## Ca3Y (space group Cmmm)
optPBE-vdW results
cell volume: 305.0 Å³
number of formula units Z: 2
volume per atom: 38.13 Å³

## NaSr2LaSe4 (space group P2/m)
DFT-HSE06 results
unit cell volume: 236.2 Å³
number of formula units Z: 1